Simulation summary

* silicon, C$_\text{Si}$–Au$_\text{Si}$: HSE06 hybrid DFT (remark: shallow levels aren't counted) highest stable charge state 1 e, lowest stable net charge -1 e
* TlGa$_5$I$_6$ in C2/m: r2SCAN+rVV10 principal EFG component V$_{zz}$ at the Tl site -1.69 ×10²¹ V/m², (V$_{xx}$ − V$_{yy}$)/V$_{zz}$ at the Tl site 0.19
* PdPtS$_2$ in Pmmm: HSE06 hybrid DFT computed minimum direct band gap 1.20 eV, computed energy gap including spin-orbit interaction 0.96 eV, computed lowest direct energy gap with spin–orbit effects 1.11 eV
* Mn$_2$TaWN$_4$ in Pmmn: r2SCAN meta-GGA ΔE$_f$ -0.78 eV atom⁻¹
* TlAgSrF6 in P42nm: r2SCAN shifted to the HSE06 gap long-wavelength refractive index 1.57, optical dielectric constant 2.46, refractive index at 589 nm 1.60, static electronic birefringence 0.010, birefringence value (Δn) at λ = 589 nm 0.001, Abbe's number 17
* Li$_2$MgSnS$_4$ in I$\bar{4}$: HSE06 hybrid DFT theoretical density 2.666 g cm⁻³, mean nearest-neighbor separation 2.416 Å, cell length a 5.673 Å, lattice parameter c 11.04 Å, mean distance between the sulfur site and the 4 closest atoms 2.435 Å
* KBaB5O9 in P21/c, on the r2SCAN structure: B3LYP computed band gap 7.06 eV
* Ag$_3$AuSe$_2$ in R32: r2SCAN + spin-orbit coupling magnitude of the valence-band spin splitting 170 meV, spin splitting Δ$_{CB}$ 22 meV, SOC-induced spin-splitting parameter α (conduction band) 0.36 eV Å